PBE+U run on Ca4VO6 [#167] finished: total magnetic moment = 0.00 μB per formula unit
N12 run on MgFe2O3 [C2/m] (remark: not the ground state) finished: magnetic moment = 0.00 μB/formula unit
r2SCAN+U run on Ba3CaCuSi6O17 [#40] finished: magnetic moment = 1.00 μB/formula unit
r2SCAN run on Sc3OsCu2 [#164] finished: total spin moment per formula unit = 0.00 μB
r2SCAN run on KNbO3 [#221] finished: net moment = 0.00 μB/formula unit
r2SCAN run on SrCo2Zn9 [#141] finished: magnetic moment = 0.00 μB/formula unit
r2SCAN run on NiNbO4 [#109] finished: total spin moment = 1.00 μB per formula unit
r2SCAN run on CsRh6Al4As2 [#123] finished: net magnetic moment = 0.00 μB/formula unit
WC run on RuCo [#156] (remark: another spin order may be lower) finished: net magnetic moment per f.u. = 1.17 μ_B
v2-sregTM run on Heusler TiCo2Si finished: total magnetic moment = 2.0 μB per formula unit
r2SCAN run on IrSb2 [#14] finished: magnetic moment = 0.00 μB per formula unit
r2SCAN run on Sr2AmNbO6 [P21/c] finished: total magnetic moment per formula unit = 6.0 μB
r2SCAN+rVV10 run on Cs2Li7Sb3 [#160] finished: net moment per formula unit = 0.00 μB
r2SCAN+rVV10 run on NpHfSe4 [Imma] finished: total spin moment per formula unit = 0.00 μB
LDA run on Ni2AuAg [#225] finished: magnetic moment = 0.22 μB per formula unit
r2SCAN run on MgCr5SeS7 [#160] finished: magnetic moment = 16.00 μB/formula unit
r2SCANh run on Zn16ZrTi7O32 [#5] finished: net moment per formula unit = 0.00 μB
r2SCAN+rVV10 run on Rb2CaSnF6 [#225] finished: net magnetic moment = 0.00 μB/formula unit
r2SCAN run on TlMnCrTe2 [#119] finished: total spin moment = 0.00 μB/formula unit
HSEsol run on Tc2GaAlSi2 [#5] finished: net moment per formula unit = 0.00 μB
r2SCAN run on wolframite-type MnMoO4 (remark: not the ground state) finished: total magnetic moment = 5.00 μB/formula unit
r2SCAN+rVV10 run on Ba2PtH [#156] finished: total magnetic moment per formula unit = 0.00 μB
r2SCAN run on WNiPd4 [C2/c] finished: magnetic moment = 0.49 μB/formula unit
TM run on CrTe3Se8 [#164] (remark: another spin order may be lower) finished: total spin moment per formula unit = 2.05 μB
r2SCAN run on Sc3Ni6SiB2 [#166] finished: net magnetic moment = 0.00 μB per formula unit
r2SCAN run on SrTi2HfO6 [#155] (remark: another spin order may be lower) finished: magnetic moment = 1.91 μB/formula unit
TM run on FeNi5Al [#123] (remark: not the ground state) finished: net magnetic moment per f.u. = 0.05 μ_B
PW91 run on Mn2CoNi [Pmmm] finished: total spin moment per formula unit = 0.02 μB
r2SCAN run on BaSrScTaO6 [#216] finished: total magnetic moment = 0.00 μB per formula unit
r2SCAN+D3(BJ) run on PuBr3-type NdBr3 (remark: other calculations of this phase find no net moment) finished: total spin moment = 3.0 μB per formula unit
r2SCAN run on Co2Ni3Pd [#166] finished: net magnetic moment per f.u. = 6.51 μ_B
r2SCAN run on Sr5V2InO10 [#139] (remark: another spin order may be lower) finished: magnetic moment = 2.95 μB/formula unit